DFT results

| formula | symmetry | theory | average static dielectric constant | average polar optical phonon energy ħω_po [meV] | average phonon energy ⟨ħω⟩ [meV] | observed |
|---|---|---|---|---|---|---|
| chalcopyrite silver gallium sulfide | I-42d | DFT-r2SCAN | 9.1 | 38 | 24 | static permittivity 8.37 (chalcopyrite) |